DFT results

crystal & space group & case & theory & work function [eV] \\
\hline
Ca$_{4}$Ga$_{2}$N(100) slab & I4$_{1}$/amd, no. 141 & - & DFT (r2SCAN) & 2.84 \\
TmCuGe(0001) slab & P6$_{3}$/mmc, no. 194 & half a plane of Tm termination above CuGe & DFT (r2SCAN) & 2.29 \\
Sc$_{2}$BiO(001) slab & P4/nmm, no. 129 & - & DFT (r2SCAN) & 3.23 \\
CsYAgTe$_{3}$(011) slab & Cmcm, no. 63 & - & r2SCAN+rVV10 & 5.25 \\